Computed values

HfWRe₂N₆ (Cmcm) / DFT (r2SCAN) / magnetic moment 0.00 μ_B/atom
La₄ThPo₅ (I4/m) / DFT (r2SCAN) / magnetic moment 0.00 μ_B/atom
CuCd₄Zn₃Sn₈Sb₁₆ (I4̄) / r2SCAN+rVV10 / magnetic moment 0.00 μ_B/atom
La4Fe4AlGa (C2) / hybrid DFT (HSE06) / magnetic moment 0.97 μ_B/atom
Sc₆ReRu₇Sn₂ (R3̄m) / DFT (r2SCAN) (remark: the magnetic order is undecided) / magnetic moment 0.05 μ_B/atom
VCr₃Se₃S₃ (P1) / hybrid DFT (HSE06) (remark: not the ground state) / magnetic moment 1.10 μ_B/atom
NbReSeTe₃ (P3m1) / hybrid DFT (HSE06) / magnetic moment 0.00 μ_B/atom
ScTiGe (P4/nmm) / DFT (PBEsol) / magnetic moment 0.00 μ_B/atom
Zr5Pt3 (P63/mcm) / DFT (r2SCAN) / magnetic moment 0.00 μ_B/atom
La3InO6 (Ia-3) / DFT (r2SCAN) / magnetic moment 0.00 μ_B/atom
Li8PtS6 (R-3) / DFT (r2SCAN) / magnetic moment 0.00 μ_B/atom
WRe₈C (P6̄m2) / DFT (r2SCAN) / magnetic moment 0.00 μ_B/atom
BaSm₂Mo₄O₁₆ (C2/c) / DFT (r2SCAN) (remark: 4f moments left out) / magnetic moment 0.00 μ_B/atom
Ba3Ti2VO8 (P-3m1) / r2SCAN+U / magnetic moment 0.00 μ_B/atom
Li6CuF8 (I4/mmm) / r2SCAN+U / magnetic moment 0.00 μ_B/atom
Mn₃Te (Cmcm) / DFT (r2SCAN) (remark: the magnetic order is undecided) / magnetic moment 0.70 μ_B/atom